Computed values

Compound, Symmetry, Case, Theory, Remark, Result
BaPdSi2, Pmmn, -, r2SCAN meta-GGA, -, minimum Pd–Si interatomic distance 2.48 Å; minimum Ba–Si interatomic distance 3.35 Å
Zr3S3Se2Te, P3m1, in the Ti3S3Se2Te lattice, HSE06+D3(BJ), -, theoretical band gap 0.00 eV
Ni2AuZn8, C2/m, -, r2SCAN meta-GGA, -, bare conduction-electron plasma energy Ep 6.65 eV; lowest principal unscreened plasma frequency 5.47 eV; lowest plasmon frequency 13.05 eV; plasmonic figure of merit −ε′/ε″ at 633 nm 0.37; absorptance averaged over the solar spectrum in the opaque limit 30 %; luminous transmittance of a 10 nm thick film 18 %
Hf4PdCu, P4/mmm, "H_i^{0}, 54-atom simulation cell, with respect to the elemental phases", AM05, doubtful: it includes the strain energy of another functional's geometry, E_form -0.68 eV
Ca2Pd2Sn, Immm, -, HISS, -, theoretical band gap 0.00 eV
Sm3AgSiS7, P63, evaluated at temperature T = 300 K, r2SCAN meta-GGA, -, median phonon MFP for thermal transport 28 nm; thermal-conductivity-weighted median phonon group velocity 2.3 km s⁻¹; median relaxation time of heat-carrying phonons 13 ps
WAl, Fd-3m, -, HSE12, -, min. optical phonon freq. at Γ (imag. as negative) 153.6 cm⁻¹
CaOsF6, R-3, -, r2SCAN meta-GGA, -, E_hull 0.0 meV/atom; crystal binding energy relative to isolated atoms 4.69 eV/atom; D_calc 4.68 g/cm3; formation energy with SOC -2.771 eV/atom
Sc2TaNbGe2, P-4m2, -, r2SCAN meta-GGA, -, ⟨q_Bader⟩(Sc) 1.51 e; ⟨q_Bader⟩(Ta) 0.32 e; ⟨q_Bader⟩(Nb) 0.38 e; ⟨q_Bader⟩(Ge) -1.86 e
CuAlTeS, I212121, -, r2SCAN+rVV10, -, formation enthalpy -0.61 eV/atom
tetragonal barium molybdate (001)/orthorhombic Na3AgO2(001) heterojunction, -, -, r2SCAN+rVV10 with HSE06 band edges, -, band offset VBM(BaMoO4) − VBM(Na3AgO2) -2.77 eV; band offset CBM(BaMoO4) − CBM(Na3AgO2) 0.46 eV
GdPtSb, F-43m, -, r2SCAN and HSE06, signs depend on the cell's orientation, piezoelectric constant e14 0.30 C m⁻²